Calculated properties

Q: What does HISS give for AlPd2 [I4/mmm]?
A: The lowest optical phonon frequency at Γ (imaginary shown as negative) is 116.0 cm-1.

Task: estimate the DFT (PBEsol) result for Al substituting for Ge (next to 6 Cu and 3 Rh) in CuRhGe [P-62m] (1 in 9) (remark: doubtful: it relaxed to a cell whose proportions differ from the given one's by over 8%).
Answer: DOS near EF (about ±0.4 eV) 0.351 states/eV per atom

Q: What does r2SCAN meta-GGA give for Sc4CoRh2Ga [R-3m]?
A: The total magnetic moment per atom is 0.00 μ_B/atom.

Q: What does r2SCAN meta-GGA give for a Bi6Cr2O15(100) slab [Ccc2] (outermost layer a half-occupied layer of O, subsurface O)?
A: The occupied surface-state energy referenced to the valence band top is 0.67 eV, the bulk CBM minus lowest unoccupied surface-state energy is 0.18 eV and the half the trace of the surface stress tensor (tensile positive) is -0.1 N/m.

Q: What does r2SCAN meta-GGA give for MoMnIr6 [P4/mmm]?
A: The bulk modulus K is 324 GPa.

Task: estimate the r2SCAN+rVV10 result for KPuSiSe4 [P-1].
Answer: E above hull 0.0 meV per atom, cohesive energy (E_coh) 4.21 eV per atom, density 5.32 g/cm^3 and ΔHf (incl. SOC) -1.304 eV per atom

Task: estimate the r2SCAN meta-GGA result for NiAlON [P4/nmm].
Answer: K/G 2.88, compressional wave velocity 7.65 km/s, transverse speed of sound 3.73 km/s, average sound velocity 4.19 km/s, Debye temp. 576 K and theoretical minimum κL 1.8 W/m·K

Task: estimate the MACE-MPA-0 (machine-learned potential) result for Ti3Co13 [P-6m2].
Answer: volume 11.6 Å³ per atom

Q: What does r2SCAN meta-GGA give for Cr2Ru2N [R-3m]?
A: The bulk modulus K is 232 GPa.

Task: estimate the r2SCAN+rVV10 result for monolayer zirconium disulfide stacked on monolayer hafnium diselenide.
Answer: interfacial binding energy (Eb) 13.7 meV/Å², interlayer distance 3.35 Å and interface dipole (ID) 0.0377 eV

Task: estimate the r2SCAN meta-GGA result for Sc4MgRh2Ga [R-3m].
Answer: minimum scandium–rhodium bond distance d_min 2.82 Å, minimum scandium–gallium bond distance d_min 2.83 Å and minimum scandium–magnesium bond distance d_min 2.89 Å

Task: estimate the r2SCAN+rVV10 result for C4H6FO6Tb [C2/m].
Answer: intralayer electron effective mass 1.3 m₀, m*_DOS (electrons) 1.9 m₀, effective density of states for electrons at T = 300 K 6.7e+19 cm⁻³, energy offset of the second conduction band from the first 0.13 eV, effective mass of holes 9.4 m₀ and mh* (∥ layers) 9.1 m₀

Task: estimate the HSE06 with spin–orbit coupling result for LaCoAl4 [Pmma].
Answer: electrical conductivity per relaxation time σ/τ of the undoped material at 300 K 60 ×10¹⁸ per Ω m s, electrical conductivity per relaxation time σ/τ of the undoped material at 600 K 66 ×10¹⁸ per Ω m s and electrical conductivity per relaxation time σ/τ of the undoped material at 900 K 73 ×10¹⁸ per Ω m s

Q: What does AM05 give for NbPtCu4 [F-43m]?
A: The formation energy is -0.17 eV per atom.

Task: estimate the r2SCAN+rVV10 result for In5Se5Cl [P2_1/m].
Answer: formation energy -0.74 eV per atom

Q: What does r2SCAN shifted to the HSE06 gap give for Yb2Te2S2O13 [P-1]?
A: The long-wavelength refractive index is 1.70, the high-frequency dielectric constant ε∞ is 2.89, the refractive index at 589 nm is 1.72, the birefringence in the long-wavelength limit is 0.058, the birefringence at 589 nm is 0.061 and the Vd is 54.